First-principles data

G0W0 from r2SCAN gives Pt2Te in Fm-3m a G0W0 electron lifetime at 2 eV of 7.7 fs, a hot-electron inelastic mean free path at 2 eV calculated with G0W0 of 3.7 nm, a hot-electron inelastic mean free path at 5 eV calculated with G0W0 of 1.7 nm, a G0W0 hole lifetime at 2 eV of 6.2 fs and a hot-hole inelastic mean free path λ_h at 2 eV from one-shot GW of 3.0 nm.

G0W0 from r2SCAN predicts that Sc3Se4 in R-3m (start: r²SCAN) has a G0W0 electron lifetime at 2 eV of 1.9 fs, a hot-electron inelastic mean free path at 2 eV calculated with G0W0 of 0.3 nm, a G0W0 hole lifetime at 2 eV of 14.8 fs, a hot-hole inelastic mean free path λ_h at 2 eV from one-shot GW of 2.7 nm and a hot-electron inelastic mean free path at 5 eV calculated with G0W0 of 0.7 nm.